DFT results

compound	space group	theory	result
tetragonal TaNb<sub>2</sub>As	No. 82	GGA-PBEsol	unit-cell volume (Z = 8) 541.7 Å³
sulvanite-type Cu<sub>3</sub>TaS<sub>4</sub>	No. 215	GGA-PBE	unit-cell volume (8 atoms) 171.5 Å³; volume per atom 21.44 Å³
FeGaAl	I4mm	PET-OMat-S (machine-learned potential)	unit-cell volume 78.04 Å³; number of formula units Z 2
monoclinic GdSnO	No. 12	GGA-PBEsol	unit-cell volume 247.2 Å³; number of atoms in the cell 12
Ti3SnO8	P2	GGA-PBEsol	unit-cell volume (12 atoms) 127.2 Å³; volume per atom 10.60 Å³
hexagonal TaVGe	No. 189	r2SCAN meta-GGA	unit-cell volume 138.2 Å³; number of atoms in the cell 9
KNbOCl4	C2	r2SCAN+rVV10	unit-cell volume (14 atoms) 330.7 Å³
hexagonal Hg<sub>4</sub>OF<sub>6</sub>	No. 186	r2SCAN meta-GGA	unit-cell volume 315.7 Å³; number of atoms in the cell 22; volume per atom 14.35 Å³